First-principles data

Within DD-RSH-CAM with spin-orbit coupling, AlNaTe2 [I4/mcm, #140] is found to have a theoretical DD-RSH-CAM direct–fundamental gap difference Eg,dir − Eg of 0.10 eV. Within DD-RSH-CAM with spin-orbit coupling, GaRhO3 [P63/mmc] is found to have a theoretical DD-RSH-CAM direct–fundamental gap difference Eg,dir − Eg of 0.02 eV.